When AlAgTe$_{2}$ (space group I-42d, no. 122) (temperature: 600, bands: hse06, carriers: holes, doping: 19) is calculated with AMSET without the carriers' screening of phonons (r²SCAN's bands fitted to HSE06's, with spin-orbit coupling), the Seebeck coefficient calculated with AMSET at 600 K and a hole concentration of 10¹⁹ cm⁻³ is 356 μV K⁻¹, the p-type PF_max (AMSET, 600 K) is 16.2 μW/(cm K²), the p-type PF_max (AMSET, best axis, 600 K) is 17.0 μW/(cm K²), the AMSET p-type PF_best/PF_worst at 600 K and the optimal doping for the best axis is 1.2 and the dimensionless figure of merit at 600 K, optimized over hole concentration, for an assumed phonon thermal conductivity is 0.54.
We ran AMSET without the carriers' screening of phonons (r²SCAN's bands fitted to HSE06's, with spin-orbit coupling) on WAg$_{4}$O$_{5}$ (space group I-4, no. 82) (temperature: 600, bands: hse06, carriers: holes, doping: 19) and found that its Seebeck coefficient calculated with AMSET at 600 K and a hole concentration of 10¹⁹ cm⁻³ is 531 μV K⁻¹, its p-type PF_max (AMSET, 600 K) is 10.2 μW/(cm K²), its p-type PF_max (AMSET, best axis, 600 K) is 30.7 μW/(cm K²), its AMSET p-type PF_best/PF_worst at 600 K and the optimal doping for the best axis is 956.1 and its dimensionless figure of merit at 600 K, optimized over hole concentration, for an assumed phonon thermal conductivity is 0.45.